Calculated properties

| Compound | Space group | Functional | Result |
|---|---|---|---|
| Ti$_2$S$_3$ | R$\bar{3}$m | r2SCAN+rVV10 | conventional cell volume (hexagonal axes) 266.3 Å³; number of formula units Z 3 |
| Na6SiWO8 | P2 | DFT-PBEsol | conventional cell volume (16 atoms) 187.5 Å³ |